Np2 O6 Pa1 in Immm by r2SCAN+U => energy above hull 6 meV/atom, states at Fermi level 0.27 per eV per atom, unenhanced Sommerfeld coefficient 5.76 mJ/(mol K²), density 10.88 g/cm³, states at Fermi level with spin-orbit coupling 0.31 per eV per atom